{"compound": "Co3 Ga13 Rb2", "space_group": "Pmma, No. 51", "method": "r2SCAN+rVV10", "cell volume V [Å³]": 666.7, "number of formula units Z": 2, "volume per atom [Å³]": 18.52}
{"compound": "hcp Ru", "method": "AM05", "unit cell volume (2 atoms) [Å³]": 26.46}
{"compound": "Hg4 Pb1 Se1 Te4", "space_group": "R3m, No. 160", "method": "PET-OMAD-S (machine-learned potential)", "unit cell volume (hexagonal axes) [Å³]": 1059, "number of atoms in the cell": 30}
{"compound": "2H-BaMnO3", "space_group": "P63/mmc", "method": "HSE06", "unit cell volume [Å³]": 136.3, "number of formula units Z": 2}
{"compound": "Cs3La3S3Te2Se", "space_group": "Cm", "method": "PBEsol+D3(BJ)", "unit cell volume [Å³]": 808.2, "number of atoms in the cell": 24}
{"compound": "Fe3PtSb12", "space_group": "R-3", "method": "PBE", "unit-cell volume (hexagonal axes) [Å³]": 1182, "number of formula units Z": 3}
{"compound": "H9 Zr8", "space_group": "R32, No. 155", "method": "PBEsol", "unit cell volume (hexagonal axes, Z = 3) [Å³]": 595.7}
{"compound": "Ge1 O6 Ti2", "space_group": "C222, No. 21", "method": "rigid-ion Morse (force field)", "volume of the unit cell [Å³]": 332.5, "number of atoms in the cell": 18, "volume per atom [Å³]": 18.47}
{"compound": "Se1 Zr2", "space_group": "P6_3/mmc, No. 194", "method": "MACE-MPA-0 (machine-learned potential)", "volume of the unit cell (6 atoms) [Å³]": 132.5, "volume per atom [Å³]": 22.08}
{"compound": "ordered In0.625Al0.375N", "space_group": "Cmm2, No. 35", "method": "PBEsol", "conventional cell volume (32 atoms) [Å³]": 429.2}
{"compound": "CaPdGaGe", "space_group": "R3m", "method": "PBEsol", "cell volume V (hexagonal axes, 12 atoms) [Å³]": 245.7}
{"compound": "Li3Bi", "space_group": "P63/mmc", "method": "LDA", "unit cell volume (8 atoms) [Å³]": 157.9}
{"compound": "Nb2Si3C5", "space_group": "P3m1", "method": "MACE-MPA-0 (machine-learned potential)", "volume of the unit cell (Z = 1) [Å³]": 121.6, "volume per atom [Å³]": 12.16}
{"compound": "Ir1 Si2 Ti2", "space_group": "P4/mbm, No. 127", "method": "N12", "cell volume (Z = 2) [Å³]": 142.7}
{"compound": "Bi1 O8 Sr6", "space_group": "Fm-3m, No. 225", "method": "r2SCAN", "unit cell volume [Å³]": 1076, "number of formula units Z": 4, "volume per atom [Å³]": 17.93}
{"compound": "As1 Sc1", "space_group": "P6_3/mmc, No. 194", "method": "PET-OMat-S (machine-learned potential)", "unit-cell volume (Z = 2) [Å³]": 85.35}
{"compound": "Al1 Na5 O4", "space_group": "Pmmn, No. 59", "method": "PBE", "unit cell volume [Å³]": 282.8, "number of formula units Z": 2}
{"compound": "B4 Fe3 Ni1", "space_group": "Pm, No. 6", "method": "PBEsol", "volume of the unit cell (8 atoms) [Å³]": 61.66}
{"compound": "ScNiC2", "space_group": "P4/nmm", "method": "r2SCAN", "volume of the unit cell (Z = 2) [Å³]": 81.28, "volume per atom [Å³]": 10.16}
{"compound": "beta-KBiS2", "method": "PW91", "cell volume V (hexagonal axes) [Å³]": 333.1, "number of formula units Z": 3}
{"compound": "In1 N2 Sc1", "space_group": "P3m1, No. 156", "method": "LDA", "unit cell volume [Å³]": 57.26, "number of formula units Z": 1}
{"compound": "Bi2 K4 O5", "space_group": "Amm2, No. 38", "method": "MACE-MPA-0 (machine-learned potential)", "cell volume V [Å³]": 506.4, "number of atoms in the cell": 22, "volume per atom [Å³]": 23.02}
{"compound": "Ca1 O6 Sr1 Ti1 Zr1", "space_group": "P-42_1m, No. 113", "method": "r2SCAN", "cell volume V [Å³]": 250.2, "number of formula units Z": 2}
{"compound": "Rh2InAs", "space_group": "P21/c", "method": "r2SCAN", "unit cell volume (Z = 4) [Å³]": 271.7, "volume per atom [Å³]": 16.98}